Calculated properties

At the DFT (r2SCAN) level, tetragonal ScLiK2Sb2 [P-4m2] shows a total magnetic moment of 0.00 μB/formula unit.
At the DFT (r2SCAN) level, cubic AuMn4S8 [F-43m] shows a net moment of 13.0 μB/formula unit.
At the DFT (r2SCAN) level, trigonal PdTiP8 [P-31c] shows a magnetic moment per formula unit of 0.00 μB.
According to SCAN, cubic SnOs4Sc3 [Im-3m] has a total magnetic moment per formula unit of 0.00 μB.